- Rb1 Sr2 Tl1 in Fm-3m, no. 225: r2SCAN unit cell volume (16 atoms) 641.6 Å³
- Sb2 Sr1 Zn2 in P-3m1, no. 164: PET-OMat-S (machine-learned potential) volume of the unit cell 139.8 Å³, number of atoms in the cell 5
- S1 Zn1 in P3m1, no. 156: Stillinger-Weber (force field) volume of the unit cell 316.0 Å³, number of formula units Z 8
- BaSrPtAl in R3m: r2SCAN+rVV10 cell volume V (hexagonal axes, 12 atoms) 419.5 Å³
- Na2MnO3 in Fddd: r2SCAN+U unit cell volume 976.3 Å³, number of formula units Z 16
- rocksalt LiCl: LDA unit cell volume (Z = 4) 123.2 Å³
- Ag2 F6 Ru1 in P42/mnm, no. 136: r2SCAN unit-cell volume (Z = 2) 280.6 Å³
- KCu3Cl6 in C2/m: r2SCAN+U cell volume V (Z = 2) 448.0 Å³
- F6 Ga1 Tl1 in R-3, no. 148: r2SCAN+rVV10 unit-cell volume (hexagonal axes, 24 atoms) 307.4 Å³
- KAgPu2Cl8 in P2/m: r2SCAN+U unit cell volume (12 atoms) 369.5 Å³
- Li2 Mg1 O4 Zr1 in I-4m2, no. 119: r2SCAN+D3(BJ)-ATM unit cell volume (Z = 2) 156.8 Å³
- Ca1 Sn2 Te3 in P-3m1, no. 164: MS0 conventional cell volume (Z = 1) 195.0 Å³